DFT results

Calculations on ordered Ba0.5Sr0.5Zn2 in Immm, No. 71 with r²SCAN yield a N(EF) of 0.69 per eV per atom.

With r²SCAN, we obtain for Sr2Au3InGe4 in P-4m2, No. 115 a N(EF) of 0.26 per eV per atom.

Calculations on LaRhPtP2 in P4/nmm, No. 129 with r²SCAN yield a N(EF) of 0.38 per eV per atom.

With r²SCAN, we obtain for Y4Mg3Ni2 in P2/m, No. 10 a N(EF) of 0.70 per eV per atom.

Calculations on HgTl in Pm-3m, No. 221 with r²SCAN yield a N(EF) of 0.53 per eV per atom.

Calculations on YSc2InC in P4/mmm with r²SCAN yield a N(EF) of 0.085 per eV per atom.

With r²SCAN, we obtain for Nb7Zn6 in R-3m a N(EF) of 0.39 per eV per atom.

Calculations on K5TeO6 in C2/m, No. 12 with r²SCAN yield a N(EF) of 0.74 per eV per atom.

With r²SCAN, we obtain for Hf3MoC4 in R-3m, No. 166 a N(EF) of 0.21 per eV per atom.

With r²SCAN, we obtain for Zr2Ni3CuAl2 in P3m1, No. 156 a N(EF) of 0.36 per eV per atom.

With r²SCAN, we obtain for Co5Al2SiB2 in P4/mbm a N(EF) of 0.31 per eV per atom.

With r²SCAN, we obtain for Ba2InSnO6 in Fm-3m, No. 225 a N(EF) of 0.59 per eV per atom.